Computed values

compound  symmetry  functional  result
IrPdMg2  Fm-3m, #225  PET-MAD-S 1.6 (machine-learned potential)  volume of the unit cell (16 atoms) 241.4 Å³
Ni3CuSnP10  R3m, #160  DFT (PBE)  conventional cell volume (hexagonal axes, Z = 3) 761.4 Å³
KVSe2  C2/c, #15  DFT (PBEsol)  unit cell volume (Z = 4) 433.8 Å³
ScN  P-6m2  DFT (r2SCAN)  cell volume (Z = 1) 23.31 Å³
Pd5InSe  P4/mmm, #123  r2SCAN+rVV10  conventional cell volume (Z = 1) 114.1 Å³
CoCu2Sn2  P-6m2, #187  SOGGA  volume of the conventional unit cell (Z = 1) 78.30 Å³; volume per atom 15.66 Å³
zincblende cadmium telluride  F-43m, #216  Stillinger-Weber (force field)  unit cell volume (Z = 4) 271.8 Å³
iron  Fm-3m, #225  PET-OMat-S (machine-learned potential)  unit cell volume 41.31 Å³; number of atoms in the cell 4
Mg(SH)I  P6_3mc, #186  DFT (r2SCAN)  unit cell volume (8 atoms) 188.6 Å³
ordered GaP0.75Sb0.25  I-42m, #121  PET-OMat-S (machine-learned potential)  volume of the conventional unit cell 366.1 Å³; number of atoms in the cell 16
ErAlSi2  P-3m1  DFT (PBEsol)  volume of the unit cell 151.9 Å³; number of formula units Z 2
CsAsS2  R-3m, #166  hybrid DFT (HSE06)  volume of the conventional unit cell (hexagonal axes, 12 atoms) 307.2 Å³
AuScGa2  Fm-3m, #225  PET-MAD-S 1.6 (machine-learned potential)  volume of the unit cell 275.6 Å³; number of atoms in the cell 16; volume per atom 17.22 Å³
Cu2CdSiS2TeSe  P1  DFT (PBEsol)  unit cell volume 171.1 Å³; number of formula units Z 1
SrRhSn2  Cmcm  DFT (PBE)  conventional cell volume (Z = 4) 398.6 Å³
GeSi2N4  Pm, #6  PET-OMat-S (machine-learned potential)  volume of the conventional unit cell 158.1 Å³; number of atoms in the cell 14
ordered CsCl0.2Br0.8  I4/m, #87  BLYP  cell volume (20 atoms) 1022 Å³; volume per atom 51.10 Å³
LuCoSn  Pnma, #62  DFT (r2SCAN)  cell volume 238.1 Å³; number of formula units Z 4
Fe6PtO8  C2/m, #12  PBE+U  cell volume V 439.5 Å³; number of atoms in the cell 30; volume per atom 14.65 Å³
Fe6BP  C2, #5  DFT (r2SCAN)  unit-cell volume 341.4 Å³; number of atoms in the cell 32
V6GaPb  Pm-3  DFT (PBEsol)  unit-cell volume (Z = 1) 114.1 Å³
BiRu2O7  I212121  DFT (r2SCAN)  conventional cell volume (40 atoms) 528.4 Å³
aluminum  R-3m, #166  DFT (r2SCAN)  volume of the unit cell (hexagonal axes, 36 atoms) 840.2 Å³
HfTiSn2O8  Imm2, #44  DFT (PBE)  unit cell volume 292.2 Å³; number of formula units Z 2; volume per atom 12.18 Å³
Sc2TiN3  Immm, #71  DFT (PBE)  unit-cell volume 129.2 Å³; number of formula units Z 2
zincblende SiGe  F-43m, #216  PET-MAD-S 1.6 (machine-learned potential)  unit-cell volume 171.3 Å³; number of formula units Z 4
K2SrO2  Pbcn  hybrid DFT (HSE06)  unit cell volume 439.8 Å³; number of formula units Z 4
La2MgCu  P4/mmm, #123  DFT (r2SCAN)  cell volume (Z = 1) 111.0 Å³
Cu2NiAg  F-43m, #216  PET-OMat-S (machine-learned potential)  unit cell volume 208.5 Å³; number of atoms in the cell 16
LiBe3AlS5  Pna2_1, #33  DFT (r2SCAN)  volume of the unit cell (40 atoms) 654.4 Å³; volume per atom 16.36 Å³
Zr3Fe8Cd  R3m, #160  DFT (r2SCAN)  unit cell volume (hexagonal axes) 530.3 Å³; number of atoms in the cell 36
ScNiGa  P6_3/mmc, #194  PET-OMat-S (machine-learned potential)  unit-cell volume 94.99 Å³; number of formula units Z 2